Computed values

monoclinic Fe2 Nb1 S3 (space group P2$_1$/m, no. 11); r2SCAN+rVV10; magnetisation: 0.53 T; spin polarisation at Fermi level: -46 %